First-principles data

We ran r2SCAN+rVV10 on LiLaBi2 (space group P4/nmm) and found that its ω_p is 4.02 eV, its rms band velocity at the Fermi level is 6.93 ×10⁵ m/s, its resistivity–mean free path product (ρλ) is 29.3 ×10⁻¹⁶ Ω m², its minimum plasma energy ħω_p is 1.08 eV, its maximum plasma energy ħω_p is 4.87 eV and its electrical resistivity times electron mean free path (ρ·λ) for transport along the best axis is 20.8 ×10⁻¹⁶ Ω m². When Zn3HgS4 (space group Amm2) is calculated with r2SCAN, the cell volume per atom is 22.1 Å3/atom. When InYBa3S6 (space group R-3c, #167) (at 600 K) is calculated with r2SCAN+rVV10, the lattice thermal conductivity is 1.1 W/m·K, the isotopically pure κ_ph is 1.1 W/m·K, the lattice thermal conductivity at a crystallite size of 100 nm is 0.92 W/m·K, the lattice thermal diffusivity (D_lat) is 0.71 mm²/s, the heat capacity at constant volume (C_v) is 1.54 MJ/(m³ K) and the mode-heat-capacity-weighted average anharmonic linewidth as a percentage of frequency is 5.8. When NbMnRuZn (space group F-43m) is calculated with r2SCAN, the interband contribution to ε_2 at 3 eV is 25 and the interband contribution to ε_2 at 5 eV is 10. We ran r2SCAN on an ordered Ba0.5Ca0.5Al4(101) slab (space group P4/mmm, #123) and found that its WF is 3.86 eV. When SnKRbCl4 (space group I4mm, #107) is calculated with r2SCAN+rVV10, the valence-band hole effective mass within the ab plane is 0.15 m0. We ran HSE06 on SnCaBa2Te4 (space group P2/m, #10) and found that its calculated band gap is 2.04 eV. When CoV5 (space group Cmmm, #65) is calculated with r2SCAN, the net magnetization is 0.04 μ_B/atom. When ZnK2H4 (space group Pnma, #62) is calculated with r2SCAN, the linear pressure coefficient of E_g is 33.5 meV/GPa, the calculated bandgap volume deformation potential α_V is -0.64 eV, the calculated hydrostatic deformation potential of the lowest direct gap (dE/d ln V) is -0.66 eV and the modulus of hydrostatic compression is 19.1 GPa. When MnPbBO4 (space group Pnma, #62) (temperature: 300) is calculated with Boltzmann equation in PET-OMat, on a structure that the potential relaxed and DFT didn't, the isotropic average of the lattice thermal conductivity κ_l at 300 K from MLP-based BTE calculations is 2.47 W/m·K, the κ_ph at 300 K along the most thermally conductive direction, from the BTE using a machine learning potential (MLP) is 2.79 W/m·K, the Boltzmann-transport lattice thermal conductivity κ_l along the poorest-conducting direction at 300 K from a machine-learned force field is 1.89 W/m·K, the ratio of κ_L along the most conductive direction to that along the least conductive at 300 K (Boltzmann transport, ML interatomic potential) is 1.48, the κ_L,avg (300 K, isotopically pure, BTE, MLIP) is 2.52 W/m·K and the mean ratio of phonon linewidth to phonon frequency at 300 K from the Boltzmann equation with MLIP force constants is 2.53 %. When Cr2UO6 (space group P-31m) is calculated with r2SCAN, the spin-spiral energy gain over the lowest collinear state is 0.0 meV per magnetic atom, the spin-spiral rotation angle per unit length is 0 ° per nm and the angular deviation δθ from collinearity for the nearest twisted spin pair in the magnetic spiral is 0.00 °. When YTlK2Cl6 (space group P21/c, #14) is calculated with r2SCAN+rVV10, the energy above hull (E_hull) is 34 meV per atom, the cohesion energy is 3.91 eV/atom, the volumetric mass density is 3.20 g cm⁻³ and the formation enthalpy with spin-orbit coupling is -2.248 eV/atom. We ran r2SCAN on Dy3CoGaSe7 (space group P63) and found that its specific heat c_v at 298 K is 0.246 J/g·K. When CoZnCa3O6 (space group C2/c, #15) is calculated with r2SCAN+U and HSE06, the clamped-ion dielectric permittivity ε(∞) is 4.48, the ionic dielectric constant is 9.97, the index of refraction is 2.12, the linear birefringence is 0.140, the reflectivity below the band gap is 0.128 and the α_e is 16.0 Å³ per formula unit. We ran r2SCAN+rVV10 on MgGeP2 (100) on top of Mg3Nb6O11 (0001) and found that its work of separation is 1.19 J/m^2, its shortest film–substrate distance is 2.49 Å and its interfacial dipole shift is 1.75 eV. We ran r2SCAN on ZnLi6Cl8 (space group Fm-3m, #225) and found that its bulk elastic modulus is 31 GPa. We ran r2SCAN+rVV10 with HSE06 band edges on Al (100)/tetragonal PbTiO3 (210), fit 3 (remark: this method failed a lab check: a barrier's change between two metals on one substrate) and found that its n-type Schottky barrier height is 0.442 eV and its p-type Schottky barrier height is 2.42 eV. When Na (100)/KCl (100) is calculated with r2SCAN+rVV10 with HSE06 band edges (remark: this method failed a lab check: a barrier's change between two metals on one substrate), the n-type Schottky barrier height is 0.983 eV and the p-type Schottky barrier height is 5.61 eV. We ran r2SCAN+rVV10 on Ni4TiHf2Ge4 (space group Immm, #71) (+0.8% uniaxial strain along [010]) and found that its density of states N(E) averaged over approximately E_F ± 0.4 eV is 0.404 states/eV per atom, its strain energy is 0.535 meV per atom and its uniaxial stress σ (positive in tension) is 1.629 GPa. When a HfP2(001) slab (space group Pnma, #62) (P-terminated, with P beneath) is calculated with r2SCAN, the WF is 5.55 eV. When Mg6La2Ca (space group P6/mmm, #191) is calculated with r2SCAN, the formation enthalpy is -0.09 eV/atom. We ran r2SCAN on TiHfCa2As4 (space group P2/m, #10) and found that its average net Bader charge per Ca atom is 1.40 e, its average net Bader charge per Hf atom is 1.87 e, its average net Bader charge per Ti atom is 1.59 e and its average net Bader charge per As atom is -1.57 e. We ran DD-r2SCANH on AlGeTe3 (space group P-31m) and found that its calculated direct band gap is 1.914 eV. When amorphous Ta56Pb29Ti8Ge7 oxide is calculated with r2SCAN+rVV10 (remark: a learned potential made the glass), the harmonic specific heat at 100 K is 0.137 J/g·K, the harmonic specific heat at 150 K is 0.189 J/g·K, the harmonic specific heat at 200 K is 0.229 J/g·K, the harmonic specific heat at 250 K is 0.260 J/g·K, the harmonic specific heat at 300 K is 0.282 J/g·K and the harmonic specific heat at 400 K is 0.312 J/g·K. When ilmenite-type ZnGeO3 (-2.25% biaxial strain in the (11-20) plane, other dimensions held) is calculated with mBJ, the calculated band gap is 4.74 eV. We ran r2SCAN on Zn2FeZr (space group Cmcm, #63) and found that its net magnetization is 0.00 μ_B/atom. When the Nb (110)–1L GaS interface is calculated with r2SCAN+rVV10 with HSE06 band edges (remark: the sheet didn't stay whole; this method failed a lab check: a barrier's change between two contacts, against spectra), the n-type Schottky barrier height is 1.607 eV and the p-type Schottky barrier height is 1.667 eV. When Be8FeSi7As12P4 (space group P1, #1) is calculated with HSE06, the calculated band gap is 0.00 eV. When Pt9FeCr2 (space group P4/mmm, #123) is calculated with r2SCAN, the net magnetization is 0.92 μ_B/atom. When VCoSb (space group F-43m) is calculated with r2SCAN, the electron occupation of the 5p subshell per antimony atom is 3.8 and the DOS-weighted average of E − E_F over occupied Sb 5p states is -4.40 eV. When Bi2La6TeSe3 (space group C2/m, #12) is calculated with r2SCAN+rVV10, the C11 is 151 GPa, the C12 is 19.2 GPa, the C13 is 24.6 GPa, the C22 is 109 GPa, the C23 is 65.4 GPa and the C33 is 103 GPa. We ran r2SCAN+rVV10 on ZrO2 (space group P-3m1, #164) and found that its volumetric mass density is 4.87 g cm⁻³, its energy above the convex hull of competing phases is 314 meV per atom and its cohesion energy is 7.38 eV/atom. Experiment gives ZrO2 (monoclinic, P21/c) a cohesive energy of 7.562 eV per atom (0 K). Experiment gives ZrO2 (phase not stated) a density of 5.9 g/cm³.